DFT results

HfZr$_{2}$TiO$_{8}$ (No. 38) | MACE-MPA-0 (machine-learned potential) | unit-cell volume: 272.0 Å³ | number of formula units Z: 2
Ga5AlN3Sb3 (Cm) | DFT-PBEsol | unit-cell volume (24 atoms): 437.2 Å³
Hf$_{4}$AlC$_{2}$Sb (No. 187) | DFT (r2SCAN) | unit-cell volume: 135.3 Å³ | number of formula units Z: 1
MoRh (No. 123) | DFT (r2SCAN) | unit-cell volume (Z = 1): 29.07 Å³
BeO (P63/m) | Tersoff (force field) | unit-cell volume: 112.4 Å³ | number of atoms in the cell: 12
FeRh$_{2}$O$_{4}$ (No. 141) | PBE+U | unit-cell volume (Z = 4): 326.2 Å³ | volume per atom: 11.65 Å³
Ba6BiAs2Cl3 (C2/m) | r2SCAN+rVV10 | unit-cell volume: 894.7 Å³ | number of formula units Z: 2
SrMgIn$_{2}$ (No. 225) | DFT (LDA) | unit-cell volume (16 atoms): 408.7 Å³
Zn$_{2}$Sn$_{2}$Sb$_{3}$P (No. 1) | DFT-PBEsol | unit-cell volume: 228.9 Å³ | number of formula units Z: 1
CaPdAlSi (No. 160) | PET-OMat-S (machine-learned potential) | unit-cell volume (hexagonal axes): 248.4 Å³ | number of formula units Z: 3
anti-ThCr2Si2-type La$_{2}$BiO$_{2}$ | hybrid DFT (HSE06) | unit-cell volume: 235.9 Å³ | number of formula units Z: 2
AgGaSSe (No. 6) | DFT (LDA) | unit-cell volume: 148.0 Å³ | number of formula units Z: 2
Sr$_{2}$CaSnTe$_{4}$ (No. 10) | DFT-PBEsol | unit-cell volume: 271.2 Å³ | number of formula units Z: 1
InCu (No. 123) | DFT-PBE | unit-cell volume: 35.50 Å³ | number of formula units Z: 1
La$_{4}$Pt$_{4}$SbAs$_{3}$ (No. 44) | DFT (r2SCAN) | unit-cell volume (24 atoms): 560.0 Å³
Hf$_{3}$Ta$_{2}$TiN$_{6}$ (No. 156) | SOGGA | unit-cell volume: 127.6 Å³ | number of formula units Z: 1
Ba$_{2}$HfTiO$_{6}$ (No. 99) | DFT (r2SCAN) | unit-cell volume (10 atoms): 138.0 Å³
Nb$_{6}$V$_{5}$Ni (No. 71) | hybrid DFT (HSE06) | unit-cell volume (Z = 2): 367.5 Å³ | volume per atom: 15.31 Å³
Au$_{7}$Zn (No. 225) | DFT (r2SCAN) | unit-cell volume (Z = 4): 548.7 Å³
La$_{6}$AlSn (No. 123) | DFT-PBE | unit-cell volume: 253.1 Å³ | number of atoms in the cell: 8 | volume per atom: 31.64 Å³
Hf3Pb2CN (P21/m) | DFT (r2SCAN) | unit-cell volume: 267.1 Å³ | number of atoms in the cell: 14 | volume per atom: 19.08 Å³
NbMn2NiP2 (Pmc21) | DFT (r2SCAN) | unit-cell volume (Z = 2): 153.1 Å³
trirutile-type LiV$_{2}$F$_{6}$ | r2SCAN+rVV10 | unit-cell volume (18 atoms): 198.2 Å³
Ti$_{6}$PdIn (No. 200) | PET-OMAD-S (machine-learned potential) | unit-cell volume: 131.1 Å³ | number of atoms in the cell: 8
NbNiSi (P4/nmm) | SevenNet-0 (machine-learned potential) | unit-cell volume: 93.70 Å³ | number of formula units Z: 2
Ga$_{3}$PSb$_{2}$ (No. 44) | SCAN | unit-cell volume: 306.6 Å³ | number of formula units Z: 2
epsilon-ZrH$_{2}$ | DFT-PBE | unit-cell volume: 55.36 Å³ | number of formula units Z: 2 | volume per atom: 9.227 Å³
TlInAsI (No. 69) | DFT-PBE | unit-cell volume (Z = 8): 1068 Å³
LaHg$_{5}$ (No. 189) | DFT (r2SCAN) | unit-cell volume: 152.2 Å³ | number of atoms in the cell: 6 | volume per atom: 25.37 Å³
Ca2TiWO6 (P-1) | r2SCAN+U | unit-cell volume: 116.9 Å³ | number of formula units Z: 1 | volume per atom: 11.69 Å³
ScAu (No. 221) | DFT (r2SCAN) | unit-cell volume: 38.76 Å³ | number of atoms in the cell: 2 | volume per atom: 19.38 Å³
NbMoSi$_{2}$ (No. 156) | DFT-PBEsol | unit-cell volume: 121.7 Å³ | number of atoms in the cell: 8